Simulation summary

* SnGeO4 (Cmmm): r2SCAN meta-GGA E_hull 51 meV atom⁻¹, cohesion energy 4.88 eV atom⁻¹, density ρ 6.62 g/cc, ΔHf (incl. SOC) -1.788 eV atom⁻¹
* rock-salt yttrium(III) phosphide: the relaxation of a second structure type (r2SCAN+rVV10) calculated zinc-blende (ZB) band gap given by the functional 1.88 eV
* LiMoO2 (P-1), temperature: 300: Boltzmann equation in r2SCAN average lattice thermal conductivity at 300 K from the Boltzmann transport equation with r2SCAN 8.62 W/(m·K), minimum principal component of κph(300 K) from the BTE at the r²SCAN level 4.06 W/(m·K), ratio of maximum to minimum directional lattice thermal conductivity at 300 K from the Boltzmann transport equation with the r2SCAN functional 2.96, average relative linewidth ⟨Γ/ω⟩ at 300 K from the r2SCAN phonon Boltzmann equation 2.86 %, wave-like tunneling fraction of the lattice thermal conductivity at 300 K from the Boltzmann transport equation with r2SCAN 6.64 %
* WTiN2 (Pc, no. 7): r2SCAN meta-GGA density ρ 11.03 g/cc, cohesion energy 6.75 eV atom⁻¹